compound & space group & functional & result \\
\hline
Hf$_3$RhCo$_2$Al$_3$ & P-62m & DFT (PBEsol) & unit cell volume 139.9 Å³; number of formula units Z 1; volume per atom 15.54 Å³ \\
1T-TaS2 & P-3m1 & optB88-vdW & unit cell volume (Z = 1) 58.97 Å³; volume per atom 19.66 Å³ \\